Calculated properties

Formula; Space group; Functional; Result
Ga2Ti5P2; Cmce; r2SCAN; "mean atoms-in-molecules (AIM) charge on Ti 1.23 e; mean atoms-in-molecules (AIM) charge on Ga -1.31 e; mean atoms-in-molecules (AIM) charge on P -1.77 e"
GaAg2Ba2; C2/m; r2SCAN; "mean atoms-in-molecules (AIM) charge on Ba 1.18 e; mean atoms-in-molecules (AIM) charge on Ag -0.87 e; mean atoms-in-molecules (AIM) charge on Ga -0.61 e"
Mo10Ta; C2/m; r2SCAN; "mean atoms-in-molecules (AIM) charge on Ta 0.62 e; mean atoms-in-molecules (AIM) charge on Mo -0.06 e"
YbCeSi2O7; C2; r2SCAN+U; "mean atoms-in-molecules (AIM) charge on Ce 2.32 e; mean atoms-in-molecules (AIM) charge on Yb 2.13 e; mean atoms-in-molecules (AIM) charge on Si 3.32 e; mean atoms-in-molecules (AIM) charge on O -1.58 e"
Pd2YCa; P4/mmm; r2SCAN; "mean atoms-in-molecules (AIM) charge on Ca 1.34 e; mean atoms-in-molecules (AIM) charge on Y 1.66 e; mean atoms-in-molecules (AIM) charge on Pd -1.50 e"
Zn2Pd6P; P-62m; r2SCAN; "mean atoms-in-molecules (AIM) charge on Pd -0.17 e; mean atoms-in-molecules (AIM) charge on Zn 0.47 e; mean atoms-in-molecules (AIM) charge on P 0.10 e"
SnCu2Sc2; P4/mbm; r2SCAN; "mean atoms-in-molecules (AIM) charge on Sc 1.53 e; mean atoms-in-molecules (AIM) charge on Cu -1.14 e; mean atoms-in-molecules (AIM) charge on Sn -0.77 e"
LaNi4Zn2; I4/mmm; r2SCAN; "mean atoms-in-molecules (AIM) charge on La 1.34 e; mean atoms-in-molecules (AIM) charge on Ni -0.37 e; mean atoms-in-molecules (AIM) charge on Zn 0.06 e"
Ni16Zr3Y5As12; P-62m; r2SCAN; "mean atoms-in-molecules (AIM) charge on Y 1.74 e; mean atoms-in-molecules (AIM) charge on Zr 1.64 e; mean atoms-in-molecules (AIM) charge on Ni -0.18 e; mean atoms-in-molecules (AIM) charge on As -0.89 e"
Pt2RhNi; P4/mmm; r2SCAN; "mean atoms-in-molecules (AIM) charge on Ni 0.48 e; mean atoms-in-molecules (AIM) charge on Rh 0.11 e; mean atoms-in-molecules (AIM) charge on Pt -0.29 e"
CrKP2O5S2; C2; r2SCAN; "mean atoms-in-molecules (AIM) charge on K 0.87 e; mean atoms-in-molecules (AIM) charge on Cr 1.77 e; mean atoms-in-molecules (AIM) charge on P 3.43 e; mean atoms-in-molecules (AIM) charge on O -1.51 e; mean atoms-in-molecules (AIM) charge on S -0.98 e"
ZnZrF6; Fm-3m; r2SCAN; "mean atoms-in-molecules (AIM) charge on Zn 1.58 e; mean atoms-in-molecules (AIM) charge on Zr 2.91 e; mean atoms-in-molecules (AIM) charge on F -0.75 e"
AuCsO; I4/mmm; r2SCAN+rVV10; "mean atoms-in-molecules (AIM) charge on Cs 0.82 e; mean atoms-in-molecules (AIM) charge on Au 0.23 e; mean atoms-in-molecules (AIM) charge on O -1.05 e"
CoCa2; Pnma; r2SCAN+rVV10; "mean atoms-in-molecules (AIM) charge on Ca 0.91 e; mean atoms-in-molecules (AIM) charge on Co -1.82 e"
AuYTe2; Cc; r2SCAN+rVV10; "mean atoms-in-molecules (AIM) charge on Y 1.85 e; mean atoms-in-molecules (AIM) charge on Au -0.40 e; mean atoms-in-molecules (AIM) charge on Te -0.73 e"
C18H16Cl2N4O2S2; P-1; r2SCAN+rVV10; "mean atoms-in-molecules (AIM) charge on C 0.29 e; mean atoms-in-molecules (AIM) charge on H 0.18 e; mean atoms-in-molecules (AIM) charge on O -1.21 e; mean atoms-in-molecules (AIM) charge on N -1.30 e; mean atoms-in-molecules (AIM) charge on S -0.02 e; mean atoms-in-molecules (AIM) charge on Cl -0.23 e"